Calculated properties

| formula | symmetry | functional | magnetization M [μ_B/atom] |
|---|---|---|---|
| Fe$_2$NiAl$_3$ | P4/mmm, No. 123 | DFT-LDA | 0.11 |